GaZr₅S₈ (space group C2/m)
functional: DFT-r2SCAN
minimum zirconium–sulfur bond distance d_min: 2.55 Å
minimum gallium–sulfur bond distance d_min: 3.49 Å

indium sulfide bromide (space group P3m1)
functional: r2SCAN+rVV10
minimum indium–sulfur bond distance d_min: 2.52 Å
minimum indium–bromine bond distance d_min: 2.87 Å

RbCaCrO4 (space group P21/m)
functional: r2SCAN+U
minimum chromium–oxygen bond distance d_min: 1.69 Å
minimum calcium–oxygen bond distance d_min: 2.35 Å
minimum rubidium–oxygen bond distance d_min: 2.82 Å

HgMnGeS₃ (space group Cmcm)
functional: DFT-r2SCAN
minimum manganese–sulfur bond distance d_min: 2.36 Å
minimum germanium–sulfur bond distance d_min: 2.38 Å
minimum mercury–germanium bond distance d_min: 2.85 Å

BaSrCa₂Ni (space group P4/mmm)
functional: DFT-r2SCAN
minimum calcium–nickel bond distance d_min: 2.89 Å
minimum strontium–nickel bond distance d_min: 2.97 Å
minimum barium–strontium bond distance d_min: 4.09 Å

MgIr4Zn8 (space group I4/mmm)
functional: DFT-r2SCAN
minimum iridium–zinc bond distance d_min: 2.54 Å
minimum magnesium–zinc bond distance d_min: 2.65 Å

cubic potassium hexafluoroantimonate
functional: DFT-r2SCAN
minimum antimony–fluorine bond distance d_min: 1.89 Å
minimum potassium–fluorine bond distance d_min: 2.66 Å

Na4Mg3H10 (space group I4/mmm)
functional: DFT-r2SCAN
minimum magnesium–hydrogen bond distance d_min: 1.90 Å
minimum sodium–hydrogen bond distance d_min: 2.24 Å